{"formula": "RbYS2", "sg": "P63/mmc", "xc": "WC", "unit cell volume [Å³]": 212.3, "number of atoms in the cell": 8}
{"formula": "Ca3Zn", "sg": "P-6m2", "xc": "r2SCAN+D3(BJ)", "volume of the unit cell [Å³]": 140.9, "number of atoms in the cell": 4}
{"formula": "Rh4SiP", "sg": "R-3m", "xc": "r2SCAN+SOC", "cell volume (hexagonal axes, Z = 3) [Å³]": 254.8}
{"formula": "IrO2", "sg": "Pa-3", "xc": "r²SCAN", "unit cell volume [Å³]": 116.3, "number of atoms in the cell": 12, "volume per atom [Å³]": 9.690}
{"formula": "ZrCu4Cd", "sg": "F-43m", "xc": "r²SCAN", "conventional cell volume (24 atoms) [Å³]": 343.0, "volume per atom [Å³]": 14.29}
{"formula": "KRbZnSe2", "sg": "Ima2", "xc": "MACE-MPA-0+D3(BJ) (machine-learned potential)", "unit cell volume [Å³]": 599.8, "number of atoms in the cell": 20}
{"formula": "Mn2Co11Pt7", "sg": "P-1", "xc": "r²SCAN", "unit cell volume (Z = 1) [Å³]": 258.2}
{"formula": "KHF2", "sg": "R-3m", "xc": "r2SCAN+D4", "cell volume V (hexagonal axes, 12 atoms) [Å³]": 202.6}
{"formula": "TiTaCo6", "sg": "P4/mmm", "xc": "SevenNet-0 (machine-learned potential)", "unit cell volume [Å³]": 94.60, "number of formula units Z": 1}
{"formula": "SrLaCu10", "sg": "Pmmm", "xc": "r²SCAN", "volume of the conventional unit cell (Z = 1) [Å³]": 187.0, "volume per atom [Å³]": 15.58}
{"formula": "Sr2PdGa10", "sg": "I4/mmm", "xc": "r²SCAN", "cell volume V [Å³]": 519.2, "number of atoms in the cell": 26}
{"formula": "Pd", "sg": "Fm-3m", "xc": "r²SCAN", "cell volume V (4 atoms) [Å³]": 59.74, "volume per atom [Å³]": 14.93}
{"formula": "Zr2CN", "sg": "P4/mmm", "xc": "r2SCAN+D3(BJ)-ATM", "conventional cell volume [Å³]": 49.90, "number of formula units Z": 1, "volume per atom [Å³]": 12.47}
{"formula": "ScPt6In", "sg": "P4/mmm", "xc": "LDA", "unit cell volume (Z = 1) [Å³]": 123.4, "volume per atom [Å³]": 15.43}
{"formula": "GaAl2As3", "sg": "I-4m2", "xc": "GFN1-xTB (tight binding)", "volume of the conventional unit cell (12 atoms) [Å³]": 269.2, "volume per atom [Å³]": 22.44}
{"formula": "GdBi2O4I", "sg": "P4/mmm", "xc": "PBE", "volume of the conventional unit cell (8 atoms) [Å³]": 154.1, "volume per atom [Å³]": 19.26}
{"formula": "TiSe", "sg": "Pnma", "xc": "PBEsol", "conventional cell volume [Å³]": 134.7, "number of atoms in the cell": 8}
{"formula": "tetragonal BaTiO3", "sg": "P4mm", "xc": "r2SCAN+D4", "unit-cell volume (Z = 1) [Å³]": 64.35, "volume per atom [Å³]": 12.87}
{"formula": "NbTe", "sg": "P63/mmc", "xc": "PET-OMAD-S (machine-learned potential)", "unit cell volume (4 atoms) [Å³]": 83.88}
{"formula": "Al2PBi", "sg": "R3m", "xc": "PBE", "volume of the conventional unit cell (hexagonal axes, Z = 3) [Å³]": 317.2}
{"formula": "In3CrO6", "sg": "R-3", "xc": "r²SCAN", "volume of the conventional unit cell (hexagonal axes) [Å³]": 733.2, "number of formula units Z": 6}
{"formula": "BaNbSbO6", "sg": "P312", "xc": "MACE-MPA-0 (machine-learned potential)", "volume of the unit cell (9 atoms) [Å³]": 148.6}
{"formula": "Ti2VC2Si", "sg": "P3m1", "xc": "HSE03", "cell volume V [Å³]": 135.1, "number of atoms in the cell": 12, "volume per atom [Å³]": 11.26}
{"formula": "BAl4As4Sb", "sg": "I-4m2", "xc": "HSE06", "volume of the unit cell (Z = 2) [Å³]": 442.2}